Simulation summary

Within r²SCAN+rVV10, Ba5O3I4 [Imm2] is found to have a unit-cell volume of 807.8 Å³ and a number of atoms in the cell of 24.

Within r²SCAN+rVV10, K2CeErSe4 [P2/m] is found to have a unit-cell volume of 236.0 Å³, a number of atoms in the cell of 8 and a volume per atom of 29.50 Å³.

Within PET-OMat-S (machine-learned potential), MgZr [P-3m1] is found to have a unit-cell volume of 93.38 Å³ and a number of formula units Z of 2.

Within r2SCAN, BaSc2Os [P4/nmm] is found to have a unit-cell volume of 274.0 Å³, a number of atoms in the cell of 8 and a volume per atom of 34.25 Å³.

Au7In3Sn2Bi3 [P3m1] was studied in PBE, where its unit-cell volume equals 379.1 Å³ and its number of atoms in the cell equals 15.

HfTiC [C2/m] was studied in r2SCAN, where its unit-cell volume (12 atoms) equals 179.5 Å³.

Within SevenNet-0 (machine-learned potential), Zn4SnSiO8 [I-4] is found to have a unit-cell volume of 362.2 Å³, a number of formula units Z of 2 and a volume per atom of 12.93 Å³.

Within r2SCAN, Al4AsP3 [P2/m] is found to have a unit-cell volume of 1357 Å³ and a number of formula units Z of 8.

Within rVV10, Au4S4I3Br [P1] (remark: doubtful: it relaxed to a cell whose proportions differ from the given one's by over 8%) is found to have a unit-cell volume of 338.9 Å³ and a number of formula units Z of 1.

Within r2SCAN, HfTiRh2Si2 [Pmn21] is found to have a unit-cell volume of 180.0 Å³ and a number of atoms in the cell of 12.

Within MACE-MPA-0 (machine-learned potential), Ca2BiTaO6 [I4/m] is found to have a unit-cell volume (20 atoms) of 291.2 Å³ and a volume per atom of 14.56 Å³.

Ra2FeThO6 [Fm-3m] was studied in r²SCAN+U, where its unit-cell volume (Z = 4) equals 626.4 Å³.

Within PBEsol, Al5BP6 [P3m1] is found to have a unit-cell volume (12 atoms) of 228.2 Å³.

rocksalt PbSe [Fm-3m] was studied in SCAN, where its unit-cell volume equals 232.5 Å³, its number of atoms in the cell equals 8 and its volume per atom equals 29.06 Å³.

In2GaN3 [P3m1] was studied in PBEsol, where its unit-cell volume equals 84.65 Å³ and its number of formula units Z equals 1.

Ti3Co3Ge2Si [P-6] was studied in PBEsol, where its unit-cell volume (Z = 1) equals 117.4 Å³.